First-principles data

formula	symmetry	theory	result	observed
CuAsOSe	P21	r2SCAN meta-GGA	formation energy relative to the convex hull 83 meV per atom; cohesive energy (E_coh) 3.59 eV per atom; D_calc 5.20 g/cm³	-
Ba3CaTa2O9	No. 164	r2SCAN meta-GGA	formation energy relative to the convex hull 0.0 meV per atom; cohesive energy (E_coh) 6.66 eV per atom; D_calc 7.21 g/cm³; formation energy E_f calculated with spin–orbit coupling (SOC) -3.343 eV per atom	-
LiCuF3	No. 9	r2SCAN meta-GGA	formation energy relative to the convex hull 17 meV per atom; cohesive energy (E_coh) 3.97 eV per atom; D_calc 4.08 g/cm³	-
Ni(NO3)2·6H2O	P-1	r²SCAN+U+rVV10	formation energy relative to the convex hull 0.0 meV per atom; D_calc 2.19 g/cm³	density = 2.05 g/cm³ (triclinic, 298 K)
Rb3NbBr6	No. 14	r²SCAN+rVV10	formation energy relative to the convex hull 44 meV per atom; cohesive energy (E_coh) 3.42 eV per atom; D_calc 3.84 g/cm³	-
BaP3	No. 12	r2SCAN meta-GGA	formation energy relative to the convex hull 11 meV per atom; cohesive energy (E_coh) 3.87 eV per atom; D_calc 3.85 g/cm³	-
GaPBr	R-3m	r²SCAN+rVV10	formation energy relative to the convex hull 27 meV per atom; cohesive energy (E_coh) 3.29 eV per atom; D_calc 4.03 g/cm³	-
Ca2ScAlSe5	No. 36	r2SCAN meta-GGA	formation energy relative to the convex hull 34 meV per atom; cohesive energy (E_coh) 4.55 eV per atom; D_calc 4.17 g/cm³	-
SrLaCuTe2Se	No. 63	r²SCAN+rVV10	formation energy relative to the convex hull 51 meV per atom; cohesive energy (E_coh) 4.58 eV per atom; D_calc 5.93 g/cm³; formation energy E_f calculated with spin–orbit coupling (SOC) -1.570 eV per atom	-
RbCaMnCl6	No. 5	r²SCAN+U+rVV10	formation energy relative to the convex hull 67 meV per atom; D_calc 2.40 g/cm³	-
Cs2Tl3InBr6	C2/m	r²SCAN+rVV10	formation energy relative to the convex hull 62 meV per atom; cohesive energy (E_coh) 2.91 eV per atom; D_calc 5.19 g/cm³; formation energy E_f calculated with spin–orbit coupling (SOC) -1.186 eV per atom	-
Ba(ClO4)2	No. 70	r2SCAN meta-GGA	formation energy relative to the convex hull 81 meV per atom; cohesive energy (E_coh) 3.23 eV per atom; D_calc 3.64 g/cm³	Ba(ClO4)2 (hexagonal): density = 3.681 g/cm³ (298 K)